Calculations on LiNbO3-type FeInO3 [R3c, no. 161] (transition: Néel) with HSE06 fit to orders, Monte Carlo yield a Néel temperature T_N from a fit to HSE06 energies of magnetic orderings of 403 K.